DFT results

Se4 Sn1 Te1 (space group C2/m) by r2SCAN+rVV10 -> elastic constant (C46) 0.6 GPa